Calculated properties

Formula & Space group & Theory & Remark & Largest Rb–ligand distance in the first coordination shell [angstrom] \\
\hline
rhombohedral RbAmO₂F₂ & R3̄m, No. 166 & DFT (PBEsol) & doubtful & 3.055 \\